We ran r2SCAN on V7Ta3Si6 (P-62m) and found that its net magnetic moment μ is 0.20 μ_B/atom.
When NaBiW2O8 (P-1) is calculated with r2SCAN+rVV10, the net magnetic moment μ is 0.00 μ_B/atom.
When RbAlO2 (rubidium aluminate) (Fd-3m) is calculated with r2SCAN+rVV10, the net magnetic moment μ is 0.00 μ_B/atom.
When Tb2MnC4 (Ibam) is calculated with r2SCAN (remark: 4f moments left out), the net magnetic moment μ is 0.00 μ_B/atom.
We ran r2SCAN on Mo6PaS8 (R-3) and found that its net magnetic moment μ is 0.07 μ_B/atom.
When Mg(OH)Br (magnesium hydroxide bromide) (P63mc) is calculated with r2SCAN+rVV10, the net magnetic moment μ is 0.00 μ_B/atom.
We ran LDA on Pt4CoNi (P4/nmm) (2 + 2 superlattice) and found that its net magnetic moment μ is 0.60 μ_B/atom.
We ran LDA on SnVW2S8 (Imm2) and found that its net magnetic moment μ is 0.07 μ_B/atom.
We ran r2SCAN+rVV10 on AuF2 (gold(II) fluoride) (Immm) and found that its net magnetic moment μ is 0.00 μ_B/atom.
We ran r2SCAN on PdTlCs2F6 (Fm-3m) and found that its net magnetic moment μ is 0.10 μ_B/atom.
We ran r2SCAN+rVV10 on CaPaCl6 (C2/m) and found that its net magnetic moment μ is 0.12 μ_B/atom.
We ran r2SCAN on Pd5GeSb (P4/mmm) and found that its net magnetic moment μ is 0.00 μ_B/atom.
When LiFeCO7S (P21) is calculated with r2SCAN+U, the net magnetic moment μ is 0.00 μ_B/atom.
We ran r2SCAN on Co4Pt5Cd (P4/mmm) (on the lattice of Co4Pt5Zn) and found that its net magnetic moment μ is 0.99 μ_B/atom.
When Zr3Sc2Sb3 (P63/mcm) is calculated with r2SCAN, the net magnetic moment μ is 0.00 μ_B/atom.
When Ni7Nb (Fm-3m) is calculated with MS-PBEl, the net magnetic moment μ is 0.29 μ_B/atom.
When Co2GeO4 (cobalt orthogermanate) (R-3m) is calculated with r2SCAN+U, the net magnetic moment μ is 0.00 μ_B/atom.
When ilmenite-type VCuO3 (R-3) is calculated with r2SCAN, the net magnetic moment μ is 0.00 μ_B/atom.
We ran r2SCAN on Al3Mn2Si2 (Cm) and found that its net magnetic moment μ is 0.00 μ_B/atom.
We ran r2SCAN on FrRuF6 (R-3m) and found that its net magnetic moment μ is 0.00 μ_B/atom.
We ran MS-B86bl on Ga2NiFe4 (R-3m) (-1.5% isotropic strain within the (0001) plane) and found that its net magnetic moment μ is 1.27 μ_B/atom.
We ran r2SCAN on OsYNa2O6 (P21/c) and found that its net magnetic moment μ is 0.00 μ_B/atom.
When Cu3YSr2O6 (P4/mmm) is calculated with r2SCAN+U, the net magnetic moment μ is 0.00 μ_B/atom.
When Sn2Al6Fe (P-62m) is calculated with r2SCAN, the net magnetic moment μ is 0.00 μ_B/atom.
When GaFe3As (P-6m2) is calculated with r2SCAN, the net magnetic moment μ is 1.48 μ_B/atom.
We ran r2SCAN on Pd3Rh (I4/mmm) and found that its net magnetic moment μ is 0.65 μ_B/atom.
We ran r2SCAN+rVV10 on NaCl (common salt) and found that its net magnetic moment μ is 0.00 μ_B/atom.
When ScCu2NaSi2Se6 (C2) is calculated with r2SCAN+rVV10, the net magnetic moment μ is 0.00 μ_B/atom.
When Ni14MnW (P4/mmm) is calculated with r2SCAN, the net magnetic moment μ is 0.70 μ_B/atom.
When Zn2RuLa2 (C2/m) is calculated with r2SCAN, the net magnetic moment μ is 0.00 μ_B/atom.
When MnPt5 (P4/mmm) is calculated with r2SCAN (remark: not the ground state), the net magnetic moment μ is 0.58 μ_B/atom.
We ran r2SCAN+rVV10 on CsCeMnTe3 (Cmcm) and found that its net magnetic moment μ is 0.00 μ_B/atom.